Q: What does DFT-r2SCAN give for X2-Sc2SiO5 (C2/c)?
A: The magnetic moment is 0.00 μB/formula unit.

Q: What does DFT-PBE give for AlNbNi (#63)?
A: The magnetic moment is 0.00 μB/formula unit.

Q: What does DFT-HSE06 give for Cs<sub>2</sub>Ge<sub>4</sub>S<sub>10</sub>Zn (#82)?
A: The magnetic moment is 0.00 μB/formula unit.

Q: What does HISS give for F<sub>4</sub>Rb<sub>2</sub>V (#139)?
A: The magnetic moment is 0.00 μB/formula unit.

Task: estimate the WC result for L12-ordered CoNi<sub>3</sub>.
Answer: magnetic moment 3.65 μB/formula unit

Q: What does rVV10 give for Al<sub>2</sub>CoNi (#123)?
A: The magnetic moment is 0.56 μB/formula unit.

Q: What does DFT-r2SCAN give for F<sub>6</sub>ITl (#1)?
A: The magnetic moment is 0.00 μB/formula unit.

Q: What does r²SCAN+U+rVV10 give for FHNiO (#160) (remark: the magnetic order is undecided)?
A: The magnetic moment is 0.00 μB/formula unit.